Calculations on C12H18BBrN3P [P-1] with r2SCAN+rVV10 yield an energy above hull of 291 meV/atom, a cohesive energy of 4.49 eV/atom and a density of 1.50 g/cm³.

Calculations on monoclinic Cd(NO3)(OH) [#14] with r²SCAN yield an energy above hull of 0.0 meV/atom, a cohesive energy of 3.60 eV/atom and a density of 4.06 g/cm³.